Calculated properties

1. BaLaF5 in C2/c: DFT-r2SCAN nearest neighbours (La–F) 2.40 Å, nearest neighbours (Ba–F) 2.70 Å
2. Sr3SnAs4 in Pnma: r2SCAN+rVV10 nearest neighbours (As–As) 2.47 Å, nearest neighbours (Sn–As) 2.54 Å, nearest neighbours (Sr–As) 3.03 Å
3. SrRu2Ga2C in P4/mmm: DFT-r2SCAN nearest neighbours (Ru–C) 2.05 Å, nearest neighbours (Ru–Ga) 2.58 Å, nearest neighbours (Sr–C) 2.88 Å
4. Zr3Si in Pnma: DFT-r2SCAN nearest neighbours (Zr–Si) 2.74 Å
5. PdPt2Cu3 in P4/mmm: DFT-r2SCAN nearest neighbours (Pd–Cu) 2.62 Å, nearest neighbours (Pt–Cu) 2.63 Å
6. Hf2ZrNb in P4/mmm: DFT-r2SCAN nearest neighbours (Hf–Nb) 2.92 Å, nearest neighbours (Hf–Zr) 3.15 Å
7. Hg3Tl6Se2S in C2/m: r2SCAN+rVV10 nearest neighbours (Tl–S) 2.96 Å, nearest neighbours (Tl–Se) 3.07 Å, nearest neighbours (Hg–Tl) 3.18 Å
8. Li2MgRuO4 in P2/m: DFT-r2SCAN nearest neighbours (Ru–O) 1.96 Å, nearest neighbours (Mg–O) 2.05 Å, nearest neighbours (Li–O) 2.06 Å
9. Zr2TiC2 in C2/m: DFT-r2SCAN nearest neighbours (Ti–C) 2.10 Å, nearest neighbours (Zr–C) 2.23 Å
10. La2FeCuC in P4/mmm: DFT-r2SCAN nearest neighbours (Fe–C) 1.87 Å, nearest neighbours (La–C) 2.66 Å, nearest neighbours (La–Cu) 3.25 Å
11. BaCu4Ga6 in P-6m2: DFT-r2SCAN nearest neighbours (Cu–Ga) 2.53 Å, nearest neighbours (Cu–Cu) 2.55 Å, nearest neighbours (Ba–Ga) 3.28 Å
12. Mg3Rh2Cd3 in P-62m: DFT-r2SCAN nearest neighbours (Mg–Rh) 2.69 Å, nearest neighbours (Rh–Cd) 2.84 Å
13. LaNiCuSi2 in P4/nmm: DFT-r2SCAN nearest neighbours (Ni–Si) 2.35 Å, nearest neighbours (Cu–Si) 2.45 Å, nearest neighbours (La–Si) 3.13 Å
14. VRuAs in F-43m: DFT-r2SCAN nearest neighbours (Ru–As) 2.49 Å, nearest neighbours (V–Ru) 2.49 Å
15. SrCa2N in R-3m: r2SCAN+rVV10 nearest neighbours (Ca–N) 2.47 Å, nearest neighbours (Sr–Sr) 3.71 Å
16. Pd14InSb in P4/mmm: DFT-r2SCAN nearest neighbours (Pd–Pd) 2.77 Å, nearest neighbours (Pd–Sb) 2.77 Å, nearest neighbours (Pd–In) 2.78 Å
17. Sr2CeTcO6 in P2_1/c: DFT-r2SCAN nearest neighbours (Tc–O) 2.02 Å, nearest neighbours (Ce–O) 2.23 Å, nearest neighbours (Sr–O) 2.53 Å
18. Bi2Se2ICl in P3m1: r2SCAN+rVV10 nearest neighbours (Bi–Se) 2.84 Å, nearest neighbours (Bi–Cl) 2.93 Å, nearest neighbours (Bi–I) 3.24 Å
19. K4CeDy3S8 in R-3m: r2SCAN+rVV10 nearest neighbours (Dy–S) 2.76 Å, nearest neighbours (Ce–S) 2.84 Å, nearest neighbours (K–S) 3.13 Å
20. CoNi2IrAl4 in R-3m: DFT-r2SCAN nearest neighbours (Co–Al) 2.46 Å, nearest neighbours (Ni–Al) 2.47 Å, nearest neighbours (Ir–Al) 2.54 Å
21. TaGa3 in Imm2: DFT-r2SCAN nearest neighbours (Ga–Ga) 2.76 Å, nearest neighbours (Ta–Ga) 2.77 Å
22. Sr6Ga2N in Fm-3m: DFT-r2SCAN nearest neighbours (Sr–N) 2.53 Å, nearest neighbours (Sr–Ga) 3.74 Å
23. NaSCN·2H2O in C2/c: r2SCAN+rVV10 nearest neighbours (O–H) 0.97 Å, nearest neighbours (C–N) 1.18 Å, nearest neighbours (C–S) 1.63 Å, nearest neighbours (Na–O) 2.38 Å
24. CuMnBr4 in P2: r2SCAN+U+rVV10 nearest neighbours (Cu–Br) 2.38 Å, nearest neighbours (Mn–Br) 2.58 Å